Computed values

Formula  Space group  Method  Result
wollastonite (CaSiO3)  P-1  r2SCAN  band gap's slope at 300 K -1.04 meV/K; band gap's zero point shift -751 meV; band gap's shift at 300 K -920 meV; band gap's change from 0 to 300 K -169 meV; mean electronic permittivity 2.70
Al2BiSb  #122  r2SCAN  band gap's slope at 300 K (by thermal expansion) -0.15 meV/K; band gap's zero point shift (by thermal expansion) -31 meV; band gap's shift at 300 K (by thermal expansion) -50 meV
Ga7AlAs8  #216  r2SCAN  band gap's slope at 300 K (by thermal expansion) -0.13 meV/K; band gap's zero point shift (by thermal expansion) -31 meV; band gap's shift at 300 K (by thermal expansion) -52 meV
Ba2PdHfO6  Fm-3m  r2SCAN  band gap's slope at 300 K -0.54 meV/K; band gap's zero point shift -408 meV; band gap's shift at 300 K -496 meV; band gap's change from 0 to 300 K -88 meV; mean electronic permittivity 6.40